Calculated properties

rhombohedral In4N2PSb (space group R3m, No. 160) was studied in r²SCAN+rVV10, where its cell volume V (hexagonal axes, Z = 3) equals 519.9 Å³.
Within r²SCAN, hexagonal RbMg(CO3)F (space group P-62m, No. 189) is found to have a cell volume V (Z = 3) of 277.0 Å³.
trigonal Rb4Fe4O7F2 (space group P321, No. 150) was studied in r²SCAN, where its cell volume V (Z = 1) equals 329.3 Å³.
hexagonal PtMoS2Te2 (space group P-6m2, No. 187) was studied in DFT-LDA, where its cell volume V (6 atoms) equals 123.4 Å³ and its volume per atom equals 20.57 Å³.
C31H27NO (space group P1) was studied in rVV10, where its cell volume V equals 1096 Å³ and its number of formula units Z equals 2.
trigonal MgBe2As2 (space group P-3m1, No. 164) was studied in r²SCAN+rVV10, where its cell volume V equals 78.80 Å³ and its number of atoms in the cell equals 5.
rhombohedral Hf3ZrCN3 (space group R3m, No. 160) was studied in PET-OMat-S (machine-learned potential), where its cell volume V (hexagonal axes) equals 288.4 Å³, its number of formula units Z equals 3 and its volume per atom equals 12.02 Å³.
tetragonal LaAuZn2Sn (space group I4mm, No. 107) was studied in GGA-PBEsol, where its cell volume V equals 214.7 Å³, its number of formula units Z equals 2 and its volume per atom equals 21.47 Å³.